Compound	Space group	Functional	Remark	Result
orthorhombic NaAgPbBr4 (sodium silver lead bromide)	Imma	r2SCAN+rVV10	-	volume of the unit cell (Z = 4) 875.0 Å³; volume per atom 31.25 Å³
trigonal ordered In0.5Ga0.5As	P3m1	AM05	-	volume of the unit cell 102.4 Å³; number of atoms in the cell 4; volume per atom 25.59 Å³
Na2LaYTe3S	Pm	PET-OMat-S (machine-learned potential)	-	volume of the unit cell 253.8 Å³; number of formula units Z 1
tetragonal HfNbC2 (hafnium niobium carbide)	P4/mmm	r2SCAN	-	volume of the unit cell (Z = 1) 47.27 Å³; volume per atom 11.82 Å³
scheelite-type LuCrO4	-	PBEsol	-	volume of the unit cell (Z = 4) 265.9 Å³
dolomite-type SrSn(BO3)2	-	r2SCAN	-	volume of the unit cell (hexagonal axes) 357.6 Å³; number of atoms in the cell 30
CaCu5-type NdPt5	-	r2SCAN	doubtful: the cell isn't fully relaxed	volume of the unit cell (Z = 1) 109.2 Å³
SbSeBr	Pnma	PBE+D3(BJ)	-	volume of the unit cell (Z = 4) 338.0 Å³
rhombohedral MgNiC2O6	R-3	r2SCAN	-	volume of the unit cell (hexagonal axes, 30 atoms) 272.2 Å³
tetragonal CaBi3O4Br3	I4mm	r2SCAN+rVV10	-	volume of the unit cell 438.5 Å³; number of formula units Z 2
Ge2(BO3)Br	P321	r2SCAN+rVV10	-	volume of the unit cell 115.4 Å³; number of formula units Z 1
B2 ThP	-	r2SCAN+D4	-	volume of the unit cell 44.56 Å³; number of formula units Z 1; volume per atom 22.28 Å³